Simulation summary

Si$_{3}$N$_{4}$ glass, point defect Au$_{\mathrm{i}}$ by HSE06 (remark: this method missed its lab check in oxides; a learned potential made the glass) -> σ[ε$_{vert}$(+2→+1) − E$_{VBM}$] over sites 0.43 eV, σ[ε$_{vert}$(0→+1) − E$_{VBM}$] over sites 0.64 eV, σ[ε$_{vert}$(0→-1) − E$_{VBM}$] over sites 0.65 eV, σ[ε$_{vert}$(-1→0) − E$_{VBM}$] over sites 0.45 eV